PaCoPb (F-43m), temperature: 900, bands: hse06, carriers: holes, doping: 19 by strained cells' levels (r2SCAN, without spin-orbit coupling) -> hole deformation potential Ξh 0.6 eV
C6H6BIO2 (P-1) by r2SCAN+rVV10 -> E_form -0.4 eV atom⁻¹